compound  symmetry  method  formation energy relative to the convex hull [meV/atom]  cohesive energy [eV/atom]  D_calc [g/cm³]  ΔE_f with SOC [eV/atom]
Ba4BiTe2Br  I4/mmm  r2SCAN+rVV10  20  4.16  5.31  -1.906